Calculations on hexagonal ZrCo3B2 (zirconium cobalt boride) (P6/mmm) with r²SCAN yield a formation enthalpy of -0.47 eV/atom.
With r2SCAN+U and HSE06, we obtain for triclinic FeAl2SnO6 (iron aluminum tin oxide) (P1) a strongest infrared line wavenumber of 369 cm^-1, an absolute infrared intensity of the most intense band of 961 km/mol, a ΣI_IR of 7749 km/mol and an ω_LO,max of 778 cm^-1.
Calculations on tetragonal Sc-Ru-Sn compound Sc5Ru4Sn (P4/mmm) with r²SCAN yield an interband ε_2 at 0.5 eV of 64, an interband ε_2 at 0.75 eV of 29, an interband ε_2 at 1 eV of 20, an interband ε_2 at 1.25 eV of 25, an interband ε_2 at 1.5 eV of 20 and an interband ε_2 at 2 eV of 16.
With r²SCAN, we obtain for trigonal CuSbTeO6 (P-31c) a μ_0M_s of 0.010 T and a spin polarisation P(E_F) of -89 %.
With r2SCAN+rVV10, we obtain for monoclinic Ba2AuGaN (barium gold gallium nitride) (P2_1/m) a resistivity × MFP, worst axis of 91.9 ×10⁻¹⁶ Ω m².
With r²SCAN, we obtain for monoclinic Ba7Au4O (barium gold oxide) (C2/m) a K_0 of 24 GPa.
Calculations on TiNbP2 (P-3m1) with r²SCAN yield an average interband ε₂ between 800 and 2500 nm of 33.
With PBEsol, we obtain for CaPdAgSi2 (I-4m2) a lowest zone-center optical phonon frequency (negative if imaginary) of 107.3 cm^-1, a phonon-limited in-plane resistivity ρ_ab at 300 K of 18.46 uOhm cm, a c-axis electron-phonon resistivity at 300 K of 11.16 uOhm cm, an electron-phonon mass enhancement parameter λ of 0.375 and an electron mean free path λ (300 K) of 8.353 nm.
With r²SCAN, we obtain for a neutral vacant chromium site in monoclinic Cr3Se4 (C2/m) (2a site (0, 0, 0), Cr-rich conditions) a formation energy of the unrelaxed defect of 0.95 eV and a total magnetic moment change ΔM of -6 Bohr magnetons.
Calculations on monoclinic Sc6SnP2Se3 (C2/m) with r²SCAN yield a spectral reflectance R(λ) at 450 nm of 32 %, a spectral reflectance R(λ) at 550 nm of 35 %, a spectral reflectance R(λ) at 633 nm of 39 % and a spectral reflectance R(λ) at 650 nm of 39 %.
Calculations on CaSc2ZrO6 (R3) (at 7.5 GPa) with PBEsol yield an ε(0) of 16.6.
Calculations on ZrSi2 (Cmcm) (at 300 K) with r²SCAN yield a median free path of the heat carriers of 44 nm, a v_median of heat-carrying phonons of 3.7 km s⁻¹ and a median heat-carrier lifetime of 11 ps.
Calculations on Cu6NiGeS8 (F-43m) with HSE06 yield a computed electronic band gap of 0.00 eV.
With r²SCAN, we obtain for cubic Sc2Rh6C (scandium rhodium carbide) (Fm-3m) a 11 component of the elastic stiffness tensor in Voigt notation of 332 GPa, a 12 component of the elastic stiffness tensor in Voigt notation of 167 GPa and a 44 component of the elastic stiffness tensor in Voigt notation of 122 GPa.
Calculations on the (11-2) surface of Ag2CdSiTe3Se (Cm) with r2SCAN+rVV10 yield a surface energy per unit area of 0.42 J/m^2.
Calculations on the (10-11) surface plane of trigonal SrRhTeO6 (P312) (outermost layer 2 O, subsurface Rh, from the bulk band edges) with HSE06 yield a valence band maximum below the vacuum level of 7.08 eV.
With r²SCAN, we obtain for tetragonal Cu2SnGeAs4 (I-4) a D(E_F) with spin-orbit interaction of 0.53 per eV per atom.
Calculations on trigonal Mo3MnAl2C2 (molybdenum manganese aluminum carbide) (P3m1) with r²SCAN yield a DOS within ~0.2 eV of E_F of 0.453 states/eV per atom, a spin polarization around the Fermi energy of -19.61 % and a maximum local spin moment of 2.422 Bohr magnetons.
With optB86b-vdW, we obtain for trigonal Na2Li7As3 (sodium lithium arsenide) (P-3m1) a magnetization M of 0.00 μB/atom.
Calculations on orthorhombic AgNiPtO4 (silver nickel platinum oxide) (Imma) with r2SCAN+U yield a formation enthalpy of -0.74 eV/atom.
Calculations on rhombohedral Y-Ir-Ga compound Y4Ir2Ga (R-3m) with r²SCAN yield an average interband ε₂ between 800 and 2500 nm of 30.
Calculations on Cu5Ge2 (Cmcm) with r²SCAN yield a CIELAB lightness L* of 86, an a* of 7, a b* coordinate in CIELAB colour space of 10 and a chroma C* of 12.
Calculations on orthorhombic Ba-Zn-In-Sn compound BaZnIn2Sn (Imm2) with r²SCAN yield a D(E_F) with spin-orbit interaction of 0.26 per eV per atom.
With r²SCAN, we obtain for hexagonal Hf3Zr3CuSb2 (hafnium zirconium copper antimonide) (P-62m) a real relative permittivity (n² − k²) at 633 nm of 5.0 and an imaginary part of the dielectric function at 633 nm of 18.
Calculations on negative charge carriers (e⁻) in rhombohedral Ag3VSeS3 (R3m) with r2SCAN + spin-orbit coupling (remark: The undoped crystal's own electrons and holes change the coefficient by 10 μV/K or more up to 10¹⁸ per cm³ at 600 K and up to 10²⁰ at 900 K, and the second set's often at heavier doping and lower temperature too. Those values, of which some even have their sign reversed, hang on the gap, and on giving electrons and holes the same relaxation time. r2SCAN usually makes a gap too narrow. HSE06 gives these bands a gap of 1.67 eV; The electrons are so heavy that they may hop rather than move in bands, which the calculation assumes) yield a Seebeck coefficient (1e+18 cm⁻³ doping, 300 K) of -830 μV/K, a Seebeck coefficient (1e+19 cm⁻³ doping, 300 K) of -632 μV/K, a Seebeck coefficient (1e+20 cm⁻³ doping, 300 K) of -434 μV/K and a Seebeck coefficient (1e+21 cm⁻³ doping, 300 K) of -237 μV/K.
Calculations on monoclinic Pd8AsP2 (C2/m) with r²SCAN yield a number of 4d electrons per palladium atom in filled states of 9.2, an occupied Pd 4d band center relative to the Fermi level of -3.29 eV, a number of 4s electrons per arsenic atom in filled states of 1.6, an occupied As 4s band center relative to the Fermi level of -12.16 eV, a number of 4p electrons per arsenic atom in filled states of 3.5 and an occupied As 4p band center relative to the Fermi level of -4.81 eV.
With r²SCAN, we obtain for AlB2-type hafnium diboride (P6/mmm) a Drude plasma energy of 4.8 eV, an rms Fermi velocity √⟨v_F²⟩ of 1.02 ×10⁶ m/s, an electronic density of states N(E_F) for both spin directions of 0.08 per eV per atom, an electron–phonon coupling constant λ of 0.14, a transport EPC parameter of 0.14 and a median phonon energy weighted by α_tr²F(ω)/ω of 26 meV.
Calculations on ScMn3Pt4 (Pmma) with r²SCAN yield an abs(m_spin) on Mn (SOC) of 4.07 Bohr magnetons.
With B3LYP, we obtain for zinc-blende mercury telluride a ν_TO(Γ) of 90.2 cm^-1. In experiments on it, the zone-centre TO phonon is 116 cm⁻¹.
Calculations on monoclinic nitronium hexafluoroarsenate (C2/m) with r2SCAN+rVV10 yield a volume per atom of 12.0 Å^3/atom.
With r²SCAN, we obtain for Mg4Au3Bi (R-3m) an Au 5d partial density of states at the Fermi level per eV per Au atom of 0.042, a Bi 6s partial density of states at the Fermi level per eV per Bi atom of 0.014 and a Bi 6p partial density of states at the Fermi level per eV per Bi atom of 0.35.
Calculations on a vacant germanium site in orthorhombic Sr3GeO (Pnma) (in the growth regime where the defect forms most readily) with r2SCAN+rVV10 with HSE06 band edges (remark: further charges may be stable) yield a ΔE_f(q = +3) with the Fermi energy at the VBM of 0.91 eV, a ΔE_f(q = +2) with the Fermi energy at the VBM of 0.32 eV, a ΔE_f(q = +1) with the Fermi energy at the VBM of 1.03 eV and a ΔE_f(q = 0) with the Fermi energy at the VBM of 1.75 eV.